B2 AlRu by r2SCAN meta-GGA → C11 349 GPa, C33 349 GPa